First-principles data

HSE06 with spin–orbit coupling gives the Zn0.8125Hg0.1875Te/CdSe heterojunction grown on GaSb(001) a CBM of CdSe relative to Zn0.8125Hg0.1875Te of -0.950 eV, a VBM of Zn0.8125Hg0.1875Te relative to CdSe of 0.891 eV, a calculated band gap E_g of Zn0.8125Hg0.1875Te of 1.45 eV and a calculated band gap E_g of CdSe of 1.39 eV.

HSE06 with spin–orbit coupling predicts that the Ge0.5625Si0.4375/Ge0.71875Si0.28125 heterojunction grown on Ge0.5625Si0.4375(001) has a CBM of Ge0.71875Si0.28125 relative to Ge0.5625Si0.4375 of 0.106 eV, a VBM of Ge0.5625Si0.4375 relative to Ge0.71875Si0.28125 of -0.165 eV, a calculated band gap E_g of Ge0.5625Si0.4375 of 0.958 eV and a calculated band gap E_g of Ge0.71875Si0.28125 of 0.900 eV.

HSE06 with spin–orbit coupling gives the ZnSe0.9375S0.0625/Mg0.9375Cd0.0625S heterojunction grown on GaAs(001) a CBM of Mg0.9375Cd0.0625S relative to ZnSe0.9375S0.0625 of 0.442 eV, a VBM of ZnSe0.9375S0.0625 relative to Mg0.9375Cd0.0625S of 1.505 eV, a calculated band gap E_g of ZnSe0.9375S0.0625 of 2.340 eV and a calculated band gap E_g of Mg0.9375Cd0.0625S of 4.288 eV.

HSE06 with spin–orbit coupling predicts that the AlSb0.875P0.125/InAs0.1875P0.625Sb0.1875 heterojunction grown on AlSb0.875P0.125(001) has a CBM of InAs0.1875P0.625Sb0.1875 relative to AlSb0.875P0.125 of -0.977 eV, a VBM of AlSb0.875P0.125 relative to InAs0.1875P0.625Sb0.1875 of 0.165 eV, a calculated band gap E_g of AlSb0.875P0.125 of 1.433 eV and a calculated band gap E_g of InAs0.1875P0.625Sb0.1875 of 0.622 eV.

HSE06 with spin–orbit coupling predicts that the Ga0.9375Al0.0625N/Ga0.25Al0.75N heterojunction grown on GaN(0001) has a CBM of Ga0.25Al0.75N relative to Ga0.9375Al0.0625N of 0.833 eV, a calculated band gap E_g of Ga0.9375Al0.0625N of 3.346 eV and a calculated band gap E_g of Ga0.25Al0.75N of 4.544 eV.

HSE06 with spin–orbit coupling gives the GaSb0.5As0.5/GaSb0.8125As0.1875 heterojunction grown on InP(001) a CBM of GaSb0.8125As0.1875 relative to GaSb0.5As0.5 of 0.190 eV, a VBM of GaSb0.5As0.5 relative to GaSb0.8125As0.1875 of -0.301 eV, a calculated band gap E_g of GaSb0.5As0.5 of 0.741 eV and a calculated band gap E_g of GaSb0.8125As0.1875 of 0.630 eV.

HSE06 with spin–orbit coupling gives the In0.3125Ga0.6875As0.4375P0.5625/In0.25Al0.75As0.4375P0.5625 heterojunction grown on Al0.375Ga0.625As(001) a CBM of In0.25Al0.75As0.4375P0.5625 relative to In0.3125Ga0.6875As0.4375P0.5625 of 0.070 eV, a VBM of In0.3125Ga0.6875As0.4375P0.5625 relative to In0.25Al0.75As0.4375P0.5625 of 0.407 eV, a calculated band gap E_g of In0.3125Ga0.6875As0.4375P0.5625 of 1.538 eV and a calculated band gap E_g of In0.25Al0.75As0.4375P0.5625 of 2.015 eV.

HSE06 with spin–orbit coupling gives In0.5625Al0.375Ga0.0625As/InP on InP(001) a CBM of InP relative to In0.5625Al0.375Ga0.0625As of -0.044 eV, a VBM of In0.5625Al0.375Ga0.0625As relative to InP of 0.257 eV, a calculated band gap E_g of In0.5625Al0.375Ga0.0625As of 1.172 eV and a calculated band gap E_g of InP of 1.384 eV.

HSE06 with spin–orbit coupling gives the AlP0.5625As0.4375/Ga0.0625Al0.9375As heterojunction grown on GaAs(110) a CBM of Ga0.0625Al0.9375As relative to AlP0.5625As0.4375 of 0.209 eV, a VBM of AlP0.5625As0.4375 relative to Ga0.0625Al0.9375As of -0.234 eV, a calculated band gap E_g of AlP0.5625As0.4375 of 1.989 eV and a calculated band gap E_g of Ga0.0625Al0.9375As of 1.964 eV.

HSE06 with spin–orbit coupling gives GaAs0.375Sb0.625/In0.25Al0.75As on In0.65Ga0.35As(001) a CBM of In0.25Al0.75As relative to GaAs0.375Sb0.625 of 0.306 eV, a VBM of GaAs0.375Sb0.625 relative to In0.25Al0.75As of 0.750 eV, a calculated band gap E_g of GaAs0.375Sb0.625 of 0.618 eV and a calculated band gap E_g of In0.25Al0.75As of 1.67 eV.

HSE06 with spin–orbit coupling gives the Mg0.4375Zn0.5625Se/ZnSe heterojunction grown on GaAs(110) a CBM of ZnSe relative to Mg0.4375Zn0.5625Se of -0.190 eV, a VBM of Mg0.4375Zn0.5625Se relative to ZnSe of -0.263 eV, a calculated band gap E_g of Mg0.4375Zn0.5625Se of 2.771 eV and a calculated band gap E_g of ZnSe of 2.318 eV.

HSE06 with spin–orbit coupling gives In0.5Ga0.5P/AlAs on In0.5Ga0.5P(001) a CBM of AlAs relative to In0.5Ga0.5P of -0.036 eV, a VBM of In0.5Ga0.5P relative to AlAs of 0.084 eV, a calculated band gap E_g of In0.5Ga0.5P of 1.936 eV and a calculated band gap E_g of AlAs of 1.985 eV.

a dielectric-dependent hybrid with spin–orbit coupling predicts that the β-AlGa0.75In0.25O3/β-Ga1.75Al0.25O3 heterojunction grown on β-AlGa0.75In0.25O3(010) has a CBM of β-Ga1.75Al0.25O3 relative to β-AlGa0.75In0.25O3 of -0.355 eV, a calculated band gap E_g of β-AlGa0.75In0.25O3 of 5.796 eV and a calculated band gap E_g of β-Ga1.75Al0.25O3 of 5.318 eV.

HSE06 with spin–orbit coupling predicts that GaAs0.5625Sb0.4375/In0.25Ga0.75As0.4375Sb0.5625 on InP(001) has a CBM of In0.25Ga0.75As0.4375Sb0.5625 relative to GaAs0.5625Sb0.4375 of -0.044 eV, a VBM of GaAs0.5625Sb0.4375 relative to In0.25Ga0.75As0.4375Sb0.5625 of -0.200 eV, a calculated band gap E_g of GaAs0.5625Sb0.4375 of 0.690 eV and a calculated band gap E_g of In0.25Ga0.75As0.4375Sb0.5625 of 0.447 eV.

HSE06 with spin–orbit coupling gives the Al0.8125Ga0.1875As0.3125P0.6875/ZnSe heterojunction grown on GaAs0.6875P0.3125(110) (remark: this method failed a lab check: barrier for electrons) a CBM of ZnSe relative to Al0.8125Ga0.1875As0.3125P0.6875 of 0.0188 eV.

a dielectric-dependent hybrid with spin–orbit coupling predicts that the BiLuO3/SrTi0.5Sn0.5O3 heterojunction grown on LaScO3(001) (remark: this method failed a lab check: barrier for electrons) has a CBM of SrTi0.5Sn0.5O3 relative to BiLuO3 of 0.154 eV.

HSE06 with spin–orbit coupling predicts that Zn0.6875Cd0.3125Se/ZnS0.125Se0.875 on GaAs(001) has a CBM of ZnS0.125Se0.875 relative to Zn0.6875Cd0.3125Se of 0.361 eV, a VBM of Zn0.6875Cd0.3125Se relative to ZnS0.125Se0.875 of 0.111 eV, a calculated band gap E_g of Zn0.6875Cd0.3125Se of 1.890 eV and a calculated band gap E_g of ZnS0.125Se0.875 of 2.362 eV.

HSE06 with spin–orbit coupling gives the Al0.75Ga0.25As0.1875Sb0.8125/GaSb heterojunction grown on GaSb(110) a CBM of GaSb relative to Al0.75Ga0.25As0.1875Sb0.8125 of -0.399 eV, a VBM of Al0.75Ga0.25As0.1875Sb0.8125 relative to GaSb of -0.419 eV, a calculated band gap E_g of Al0.75Ga0.25As0.1875Sb0.8125 of 1.411 eV and a calculated band gap E_g of GaSb of 0.593 eV.

HSE06 with spin–orbit coupling predicts that the Ga0.5Al0.5Sb/In0.125Al0.875As0.125Sb0.875 heterojunction grown on GaSb(001) has a CBM of In0.125Al0.875As0.125Sb0.875 relative to Ga0.5Al0.5Sb of 0.058 eV, a VBM of Ga0.5Al0.5Sb relative to In0.125Al0.875As0.125Sb0.875 of 0.205 eV, a calculated band gap E_g of Ga0.5Al0.5Sb of 1.184 eV and a calculated band gap E_g of In0.125Al0.875As0.125Sb0.875 of 1.447 eV.

HSE06 with spin–orbit coupling predicts that the AlSb0.0625As0.9375/Al0.875Ga0.125As0.25P0.5625Sb0.1875 heterojunction grown on AlAs0.875P0.125(001) has a CBM of Al0.875Ga0.125As0.25P0.5625Sb0.1875 relative to AlSb0.0625As0.9375 of -0.115 eV, a VBM of AlSb0.0625As0.9375 relative to Al0.875Ga0.125As0.25P0.5625Sb0.1875 of -0.0484 eV, a calculated band gap E_g of AlSb0.0625As0.9375 of 1.76 eV and a calculated band gap E_g of Al0.875Ga0.125As0.25P0.5625Sb0.1875 of 1.60 eV.

HSE06 with spin–orbit coupling predicts that the Ga0.25In0.75As/Ga0.1875Al0.8125Sb heterojunction grown on GaSb(110) has a CBM of Ga0.1875Al0.8125Sb relative to Ga0.25In0.75As of 1.48 eV, a VBM of Ga0.25In0.75As relative to Ga0.1875Al0.8125Sb of -0.238 eV, a calculated band gap E_g of Ga0.25In0.75As of 0.117 eV and a calculated band gap E_g of Ga0.1875Al0.8125Sb of 1.36 eV.

a dielectric-dependent hybrid with spin–orbit coupling gives the β-Ga1.25Al0.75O3/β-Ga2O3 heterojunction grown on β-Al0.5Ga1.5O3(001) a CBM of β-Ga2O3 relative to β-Ga1.25Al0.75O3 of -0.666 eV, a calculated band gap E_g of β-Ga1.25Al0.75O3 of 5.868 eV and a calculated band gap E_g of β-Ga2O3 of 5.150 eV.

HSE06 with spin–orbit coupling gives the Ga0.25Al0.75N/In0.0625Al0.6875Ga0.25N heterojunction grown on GaN(0001) a CBM of In0.0625Al0.6875Ga0.25N relative to Ga0.25Al0.75N of -0.319 eV, a calculated band gap E_g of Ga0.25Al0.75N of 4.54 eV and a calculated band gap E_g of In0.0625Al0.6875Ga0.25N of 4.21 eV.

HSE06 with spin–orbit coupling predicts that the In0.1875Al0.25Ga0.5625N/Al0.875In0.125N heterojunction grown on GaN(0001) has a CBM of Al0.875In0.125N relative to In0.1875Al0.25Ga0.5625N of 0.870 eV, a calculated band gap E_g of In0.1875Al0.25Ga0.5625N of 3.03 eV and a calculated band gap E_g of Al0.875In0.125N of 4.34 eV.

a dielectric-dependent hybrid with spin–orbit coupling gives the AgNbO3/CaGe0.5Zr0.5O3 heterojunction grown on KSbO3(001) (remark: this method failed a lab check: barrier for electrons) a CBM of CaGe0.5Zr0.5O3 relative to AgNbO3 of 2.75 eV.

a dielectric-dependent hybrid with spin–orbit coupling predicts that the LaScO3/La0.5Bi0.5Al0.25Sc0.75O3 heterojunction grown on La0.5Bi0.5Al0.25Sc0.75O3(001) (remark: this method failed a lab check: barrier for electrons) has a CBM of La0.5Bi0.5Al0.25Sc0.75O3 relative to LaScO3 of -1.409 eV.

HSE06 with spin–orbit coupling gives Si0.15625Ge0.84375/Si0.78125Ge0.21875 on Si(001) a CBM of Si0.78125Ge0.21875 relative to Si0.15625Ge0.84375 of -0.252 eV, a VBM of Si0.15625Ge0.84375 relative to Si0.78125Ge0.21875 of 0.656 eV, a calculated band gap E_g of Si0.15625Ge0.84375 of 0.552 eV and a calculated band gap E_g of Si0.78125Ge0.21875 of 0.956 eV.

a dielectric-dependent hybrid with spin–orbit coupling predicts that the β-Ga1.5Al0.5O3/β-Al1.25In0.5Ga0.25O3 heterojunction grown on β-Al1.25In0.5Ga0.25O3(001) has a CBM of β-Al1.25In0.5Ga0.25O3 relative to β-Ga1.5Al0.5O3 of 0.125 eV, a calculated band gap E_g of β-Ga1.5Al0.5O3 of 5.291 eV and a calculated band gap E_g of β-Al1.25In0.5Ga0.25O3 of 5.581 eV.

a dielectric-dependent hybrid with spin–orbit coupling predicts that the β-In0.5Al1.5O3/β-AlGaO3 heterojunction grown on β-Ga2O3(010) has a CBM of β-AlGaO3 relative to β-In0.5Al1.5O3 of 0.270 eV, a calculated band gap E_g of β-In0.5Al1.5O3 of 6.079 eV and a calculated band gap E_g of β-AlGaO3 of 6.116 eV.

HSE06 with spin–orbit coupling predicts that In0.0625Al0.25Ga0.6875N/GaN on GaN(10−10) has a CBM of GaN relative to In0.0625Al0.25Ga0.6875N of -0.092 eV, a calculated band gap E_g of In0.0625Al0.25Ga0.6875N of 3.457 eV and a calculated band gap E_g of GaN of 3.222 eV.

HSE06 with spin–orbit coupling predicts that the AlSb/InSb0.3125As0.6875 heterojunction grown on AlSb(001) has a CBM of InSb0.3125As0.6875 relative to AlSb of -1.378 eV and a calculated band gap E_g of AlSb of 1.543 eV.

HSE06 with spin–orbit coupling gives the In0.4375Al0.5625As0.8125P0.1875/Hg0.375Zn0.625S0.5Te0.5 heterojunction grown on InAs0.0625P0.9375(110) (remark: this method failed a lab check: barrier for electrons) a CBM of Hg0.375Zn0.625S0.5Te0.5 relative to In0.4375Al0.5625As0.8125P0.1875 of -0.333 eV.